| crystal | symmetry | theory | remark | result |
|---|---|---|---|---|
| KTl₂ScF₆ (potassium thallium scandium fluoride) | Fm3̄m | r2SCAN meta-GGA | - | magnetic moment per formula unit 0.00 μB |
| intermetallic ReWCr₁₀ | C2/m | TM | doubtful: the run may have ended in a false, metastable or unconverged electronic or spin state | net moment per formula unit 0.00 μB |
| VNiI₂F | C2/m | GGA-PBEsol | - | total magnetic moment per formula unit 0.00 μB |
| Li₃Rh₄O₈ (lithium rhodium oxide) | R3̄m | r2SCAN meta-GGA | - | magnetic moment 1.00 μB/formula unit |
| YGeH | Cmcm | vdW-DF-cx | - | net moment 0.00 μB/formula unit |
| CsVSe₂ (cesium vanadium selenide) | C2/c | HSE06 hybrid DFT | - | net magnetic moment 2.0 μB per formula unit |
| CaMg₂Al₂N₄ (calcium magnesium aluminum nitride) | Cm | HSE06 hybrid DFT | - | net magnetic moment 0.00 μB/formula unit |
| BaMoAsO6 | P312 | OFR2 | other calculations of this phase find no net moment | magnetic moment 0.96 μB per formula unit |
| TiCrC₂ (titanium chromium carbide) | R3̄m | r2SCAN meta-GGA | - | net moment 1.78 μB/formula unit |
| HfNbSCl7 | C2 | r²SCAN+rVV10 | - | total magnetic moment 0.00 μB/formula unit |
| HfZrO₂ (hafnium zirconium oxide) | P6̄ | r2SCAN meta-GGA | - | magnetic moment 0.00 μB per formula unit |
| intermetallic NpPdBi | F4̄3m | r²SCAN+rVV10 | - | magnetic moment 0.00 μB per formula unit |
| Sr₃Fe₂O₆ (strontium iron oxide) | I4/mmm | MS2 | other calculations of this phase find no net moment | total magnetic moment per formula unit 2.21 μB |
| Cr4Co11H15 | I4/m | r2SCAN meta-GGA | - | magnetic moment per formula unit 0.00 μB |
| SrPtP | P-6m2 | optB86b-vdW | - | magnetic moment 0.00 μB/formula unit |
| Ba₂CoRhO₆ (barium cobalt rhodium oxide) | Fm3̄m | r²SCAN+U | - | net magnetic moment 6.0 μB/formula unit |
| hexagonal CrH | - | r²SCAN+D4 | in its own antiferromagnetic order | total spin moment 0.00 μB/formula unit |
| Ba8O7 | Fm-3m | DFT-LDA | the magnetic order is undecided | total magnetic moment 1.17 μB per formula unit |
| Hg2ZnTeS2 | Cmc21 | r²SCAN+rVV10 | - | magnetic moment 0.00 μB per formula unit |
| Zr2Fe2GeSb | I-42d | r2SCAN meta-GGA | another spin order may be lower | magnetic moment per formula unit 3.0 μB |
| Ca₂GaGe (calcium gallium germanide) | Amm2 | r2SCAN meta-GGA | - | total magnetic moment 0.00 μB per formula unit |
| SnIr₂S₃ (tin iridium sulfide) | P2₁ | r²SCAN+rVV10 | - | net moment 0.00 μB/formula unit |
| PbFCl-type NdSF | - | r²SCAN+SOC | other calculations of this phase find no net moment | magnetic moment 2.99 μB/formula unit |
| LaHfSbO6 | P312 | r2SCAN meta-GGA | - | net moment per formula unit 0.00 μB |
| NbTe₄ (niobium telluride) | P4/mcc | r2SCAN meta-GGA | - | total magnetic moment 0.00 μB per formula unit |
| VPd2 | Immm | r2SCAN meta-GGA | - | total magnetic moment 0.00 μB/formula unit |
| tetragonal BiFeO₃ | - | DFT-LDA | - | magnetic moment per formula unit 0.00 μB |
| ThMnSbN | P4/nmm | r2SCAN meta-GGA | - | total spin moment per formula unit 0.00 μB |
| intermetallic Ru₃Ga | Fm3̄m | LDA (VWN) | another spin order may be lower | magnetic moment per formula unit 0.96 μB |
| AlB2-type VB₂ | P6/mmm | B3LYP | - | total magnetic moment 0.00 μB/formula unit |
| V₂Si₄O₁₁ | P1̄ | r²SCAN+U | the magnetic order is undecided | net magnetic moment 0.00 μB per formula unit |
| KNaSb2S4 | P-1 | r²SCAN+rVV10 | - | total magnetic moment per formula unit 0.00 μB |